DFT results

Crystal  Symmetry  Case  Functional  Remark  Result
ScVFe2  P4/mmm  -  r2SCAN  -  mean combined spin moment of each V atom and the polarization it induces 1.78 μ_B; mean combined spin moment of each Fe atom and the polarization it induces 1.8 μ_B
ScGa3N4  Cm  N on Ga's site, site 2a at 0.5 0 0.49  r²SCAN with HSE06 band edges  further charges may be stable  zero-phonon line energy E_ZPL for capture of an electron by the defect with charge +1 1.90 eV; reorganisation energy λ for electron capture by a centre of charge +1 1.46 eV; mean phonon energy ħω for electron capture at q = +1 30 meV; lower bound to the Huang-Rhys S factor for electron capture at a centre in charge state +1 47.9; classical CC-diagram barrier to nonradiative electron trapping by a defect of charge +1 0.03 eV
β-YbAlB4  -  -  r2SCAN  -  occupation n_2p per B atom 2.5; occupied B 2p band center relative to the Fermi level -4.45 eV
IrIn6Bi2  Amm2  -  r²SCAN+rVV10  -  N(E_F) with SOC 0.47 per eV per atom